VTa₂B₆ (P6/mmm, hexagonal); DFT (r2SCAN); bulk modulus: 285 GPa
Ni₅Ba₂Ge₄ (C2/m, monoclinic); r2SCAN+rVV10; bulk modulus: 73 GPa
Ag₂PS₅ (Cm, monoclinic); r2SCAN+rVV10; bulk modulus: 22 GPa
Cu2MgO4 (I41/a); DFT (r2SCAN); bulk modulus: 144 GPa
aluminium nitride; DFT (r2SCAN); bulk modulus: 212 GPa; vs observed: bulk modulus 200 GPa
LuYLi₂S₄ (I4̄m2, tetragonal); DFT-PBEsol; bulk modulus: 61 GPa
C2HAg2ClN2S2 (P21/c); r2SCAN+rVV10; bulk modulus: 27 GPa
Al₅Ga₃Sb₈ (R3m, rhombohedral); DFT-PBEsol; bulk modulus: 53 GPa
CdPdLa (P6̄2m, hexagonal); DFT (r2SCAN); bulk modulus: 76 GPa
In₃BO₃ (P6₃/m, hexagonal); DFT-PBEsol; bulk modulus: 9 GPa
PbCo₆Y₁₂ (Im3̄, cubic); DFT (r2SCAN); bulk modulus: 55 GPa
Ba₁₁Sb₁₀ (Immm, orthorhombic); r2SCAN+rVV10; bulk modulus: 32 GPa
TlC₃H₂Se (P1̄, triclinic); DFT (r2SCAN); bulk modulus: 17 GPa
VIr2Zn (P4/mmm); PET-MAD-S 1.6 (machine-learned potential); bulk modulus: 227 GPa
Sn₄BaSb₂ (R3̄m, rhombohedral); r2SCAN+rVV10; bulk modulus: 30 GPa
AlCuGeS₄ (I4̄, tetragonal); r2SCAN+rVV10; bulk modulus: 54 GPa